Compound, Symmetry, Theory, Remark, Configurational energy (Pmmm ordering taken as zero) [meV per atom]
Au3AgBi2In2, Fmmm, r2SCAN, doubtful: it includes the strain energy of another functional's geometry, -23.45